DFT (r2SCAN) run on Ti2Nb5Ru in Pbam, #55 finished: avg. Bader charge (Ti) = 1.04 e, avg. Bader charge (Nb) = -0.10 e, avg. Bader charge (Ru) = -1.60 e
hybrid DFT (HSE06) run on BaYb2Mo4O16 in C2/c, #15 finished: calculated bandgap energy = 4.17 eV